Computed values

| Crystal | Space group | Method | Resistivity ρ at 300 K [μΩ·cm] |
|---|---|---|---|
| PtPdNi2Si2 | P4mm | DFT-r2SCAN | 10.9 |
| full-Heusler Ni₂ZrSn | - | PBEsol+SOC | 57.0 |
| IrAl4Ge | I41/amd | PBEsol+SOC | 18.0 |
| Pt₆B | C2/c, monoclinic | DFT-r2SCAN | 15.5 |